Simulation summary

Q: What does DFT (r2SCAN) give for Sr2CaGeO in #123 (remark: doubtful: the cell and its end members may not have kept one structure)?
A: The energy of mixing ΔE_mix (reference states: Ca3GeO and Sr3GeO, both in space group Pm-3m) is 22.91 meV per atom.